{"compound": "trigonal SrMgAg2Zn2", "space_group": "No. 164", "method": "r2SCAN", "magnitude of C_Q(Mg) [MHz]": 3.62, "maximum magnesium nuclear quadrupole resonance (NQR) frequency [MHz]": 1.08, "electric field gradient V_zz at Ag [×10²¹ V/m²]": 6.59, "(V_xx − V_yy)/V_zz at the Ag site": 0.00, "electric field gradient V_zz at Zn [×10²¹ V/m²]": 4.56, "(V_xx − V_yy)/V_zz at the Zn site": 0.00}
{"compound": "orthorhombic Zr2Cr3Ru", "space_group": "No. 63", "method": "r2SCAN", "magnitude of C_Q(Ru) [MHz]": 68.1, "maximum ruthenium nuclear quadrupole resonance (NQR) frequency [MHz]": 19.3}
{"compound": "monoclinic C13H14N4OS", "space_group": "No. 4", "method": "r2SCAN+rVV10", "magnitude of C_Q(S) [MHz]": 26.5, "maximum sulfur nuclear quadrupole resonance (NQR) frequency [MHz]": 13.7}
{"compound": "monoclinic CsZr2Br9", "space_group": "No. 13", "method": "r2SCAN+rVV10", "magnitude of C_Q(Zr) [MHz]": 6.89, "maximum zirconium nuclear quadrupole resonance (NQR) frequency [MHz]": 1.98}
{"compound": "tetragonal TiPd4Au4", "space_group": "No. 139", "method": "r2SCAN", "magnitude of C_Q(Pd) [MHz]": 99.3, "maximum palladium nuclear quadrupole resonance (NQR) frequency [MHz]": 29.0}
{"compound": "KNaGdTaO5", "space_group": "P4/nmm", "method": "r2SCAN", "magnitude of C_Q(Na) [MHz]": 1.86, "maximum sodium nuclear quadrupole resonance (NQR) frequency [MHz]": 0.932, "electric field gradient V_zz at Gd [×10²¹ V/m²]": 3.56, "(V_xx − V_yy)/V_zz at the Gd site": 0.00, "magnitude of C_Q(Gd) [MHz]": 109, "maximum gadolinium nuclear quadrupole resonance (NQR) frequency [MHz]": 54.6}
{"compound": "orthorhombic LaAu6In2", "space_group": "No. 71", "method": "r2SCAN", "magnitude of C_Q(In) [MHz]": 195, "maximum indium nuclear quadrupole resonance (NQR) frequency [MHz]": 30.7}
{"compound": "monoclinic Ba2GeTe3", "space_group": "No. 15", "method": "r2SCAN+rVV10", "magnitude of C_Q(Ge) [MHz]": 41.4, "maximum germanium nuclear quadrupole resonance (NQR) frequency [MHz]": 6.89}
{"compound": "BaSr2Fe2O6", "space_group": "I4/mmm", "method": "r2SCAN+U", "magnitude of C_Q(Sr) [MHz]": 45.3, "maximum strontium nuclear quadrupole resonance (NQR) frequency [MHz]": 7.55, "electric field gradient V_zz at Fe [×10²¹ V/m²]": 2.85, "(V_xx − V_yy)/V_zz at the Fe site": 0.00}
{"compound": "monoclinic RbLaTiS4", "space_group": "No. 11", "method": "r2SCAN+rVV10", "magnitude of C_Q(La) [MHz]": 49.2, "maximum lanthanum nuclear quadrupole resonance (NQR) frequency [MHz]": 10.3, "electric field gradient V_zz at Ti [×10²¹ V/m²]": -3.42, "(V_xx − V_yy)/V_zz at the Ti site": 0.31, "magnitude of C_Q(Ti) [MHz]": 20.4, "maximum titanium nuclear quadrupole resonance (NQR) frequency [MHz]": 4.33}
{"compound": "rhombohedral Ba3CaPdO6", "space_group": "No. 167", "method": "r2SCAN", "magnitude of C_Q(Ca) [MHz]": 5.75, "maximum calcium nuclear quadrupole resonance (NQR) frequency [MHz]": 1.23, "electric field gradient V_zz at O [×10²¹ V/m²]": 12.3, "(V_xx − V_yy)/V_zz at the O site": 0.06, "magnitude of C_Q(O) [MHz]": 7.64, "maximum oxygen nuclear quadrupole resonance (NQR) frequency [MHz]": 2.29}
{"compound": "Mn2Rh3In", "space_group": "Cmmm", "method": "r2SCAN", "magnitude of C_Q(In) [MHz]": 57.9, "maximum indium nuclear quadrupole resonance (NQR) frequency [MHz]": 9.32}
{"compound": "tetragonal CaCo4Zn8", "space_group": "No. 139", "method": "r2SCAN", "magnitude of C_Q(Co) [MHz]": 22.2, "maximum cobalt nuclear quadrupole resonance (NQR) frequency [MHz]": 4.25}
{"compound": "hexagonal Ti6CuAl", "space_group": "No. 187", "method": "r2SCAN", "magnitude of C_Q(Al) [MHz]": 1.01, "maximum aluminum nuclear quadrupole resonance (NQR) frequency [MHz]": 0.283}
{"compound": "hexagonal Mg4Pd2InAl", "space_group": "No. 187", "method": "r2SCAN", "magnitude of C_Q(Al) [MHz]": 16.0, "maximum aluminum nuclear quadrupole resonance (NQR) frequency [MHz]": 4.80}
{"compound": "tetragonal MgCuAg2", "space_group": "No. 119", "method": "r2SCAN", "magnitude of C_Q(Cu) [MHz]": 5.24, "maximum copper nuclear quadrupole resonance (NQR) frequency [MHz]": 2.62}
{"compound": "monoclinic LaGaC", "space_group": "No. 12", "method": "r2SCAN", "magnitude of C_Q(Ga) [MHz]": 8.99, "maximum gallium nuclear quadrupole resonance (NQR) frequency [MHz]": 4.50, "electric field gradient V_zz at C [×10²¹ V/m²]": -5.69, "(V_xx − V_yy)/V_zz at the C site": 0.08}
{"compound": "tetragonal Tl4Ru2OCl10", "space_group": "No. 139", "method": "r2SCAN+rVV10", "magnitude of C_Q(O) [MHz]": 1.62, "maximum oxygen nuclear quadrupole resonance (NQR) frequency [MHz]": 0.486}
{"compound": "trigonal CaLaNi2P2", "space_group": "No. 164", "method": "r2SCAN", "magnitude of C_Q(La) [MHz]": 37.9, "maximum lanthanum nuclear quadrupole resonance (NQR) frequency [MHz]": 8.11, "electric field gradient V_zz at Ni [×10²¹ V/m²]": 4.67, "(V_xx − V_yy)/V_zz at the Ni site": 0.00, "magnitude of C_Q(Ni) [MHz]": 18.3, "maximum nickel nuclear quadrupole resonance (NQR) frequency [MHz]": 9.15}
{"compound": "LaNi3Pd2", "space_group": "P6/mmm", "method": "r2SCAN", "magnitude of C_Q(Ni) [MHz]": 3.58, "maximum nickel nuclear quadrupole resonance (NQR) frequency [MHz]": 1.79, "electric field gradient V_zz at Pd [×10²¹ V/m²]": -9.10, "(V_xx − V_yy)/V_zz at the Pd site": 0.00, "magnitude of C_Q(Pd) [MHz]": 145, "maximum palladium nuclear quadrupole resonance (NQR) frequency [MHz]": 43.6}
{"compound": "tetragonal MgGa2SnN4", "space_group": "No. 121", "method": "r2SCAN", "magnitude of C_Q(N) [MHz]": 2.20, "maximum nitrogen nuclear quadrupole resonance (NQR) frequency [MHz]": 1.81}
{"compound": "BaCaRhGa", "space_group": "R3m", "method": "r2SCAN+rVV10", "magnitude of C_Q(Ca) [MHz]": 0.329, "maximum calcium nuclear quadrupole resonance (NQR) frequency [MHz]": 0.070, "electric field gradient V_zz at Rh [×10²¹ V/m²]": 4.98, "(V_xx − V_yy)/V_zz at the Rh site": 0.00, "electric field gradient V_zz at Ga [×10²¹ V/m²]": 10.7, "(V_xx − V_yy)/V_zz at the Ga site": 0.00}
{"compound": "monoclinic Ni8AlB2", "space_group": "No. 12", "method": "r2SCAN", "magnitude of C_Q(B) [MHz]": 0.359, "maximum boron nuclear quadrupole resonance (NQR) frequency [MHz]": 0.190}
{"compound": "monoclinic Pd8AlGe2", "space_group": "No. 12", "method": "r2SCAN", "magnitude of C_Q(Ge) [MHz]": 12.8, "maximum germanium nuclear quadrupole resonance (NQR) frequency [MHz]": 1.96}
{"compound": "rhombohedral Ca2Pt6AlB", "space_group": "No. 166", "method": "r2SCAN", "magnitude of C_Q(Al) [MHz]": 16.1, "maximum aluminum nuclear quadrupole resonance (NQR) frequency [MHz]": 4.82, "electric field gradient V_zz at B [×10²¹ V/m²]": -0.35, "(V_xx − V_yy)/V_zz at the B site": 0.00, "magnitude of C_Q(B) [MHz]": 0.345, "maximum boron nuclear quadrupole resonance (NQR) frequency [MHz]": 0.172}
{"compound": "tetragonal Rb2HgI2F2", "space_group": "No. 139", "method": "r2SCAN+rVV10", "magnitude of C_Q(I) [MHz]": 839, "maximum iodine nuclear quadrupole resonance (NQR) frequency [MHz]": 252, "electric field gradient V_zz at F [×10²¹ V/m²]": 6.92, "(V_xx − V_yy)/V_zz at the F site": 0.32}
{"compound": "Hf5In2Al", "space_group": "I4/mmm", "method": "r2SCAN", "magnitude of C_Q(Al) [MHz]": 1.08, "maximum aluminum nuclear quadrupole resonance (NQR) frequency [MHz]": 0.325}
{"compound": "LiMnH4P4O14", "space_group": "P-1", "method": "r2SCAN+U+rVV10", "magnitude of C_Q(Mn) [MHz]": 17.2, "maximum manganese nuclear quadrupole resonance (NQR) frequency [MHz]": 4.92}
{"compound": "hexagonal Ca3IrN3", "space_group": "No. 176", "method": "r2SCAN", "magnitude of C_Q(N) [MHz]": 2.37, "maximum nitrogen nuclear quadrupole resonance (NQR) frequency [MHz]": 1.87}
{"compound": "triclinic C10H9ClN2O", "space_group": "No. 2", "method": "r2SCAN+rVV10", "magnitude of C_Q(Cl) [MHz]": 68.0, "maximum chlorine nuclear quadrupole resonance (NQR) frequency [MHz]": 34.0}
{"compound": "BiSc3(BO3)4", "space_group": "R32", "method": "r2SCAN", "magnitude of C_Q(Sc) [MHz]": 9.56, "maximum scandium nuclear quadrupole resonance (NQR) frequency [MHz]": 2.05}
{"compound": "tetragonal SrCa2AuN", "space_group": "No. 123", "method": "r2SCAN", "magnitude of C_Q(Ca) [MHz]": 11.2, "maximum calcium nuclear quadrupole resonance (NQR) frequency [MHz]": 2.40, "electric field gradient V_zz at N [×10²¹ V/m²]": 0.50, "(V_xx − V_yy)/V_zz at the N site": 0.00, "magnitude of C_Q(N) [MHz]": 0.246, "maximum nitrogen nuclear quadrupole resonance (NQR) frequency [MHz]": 0.184}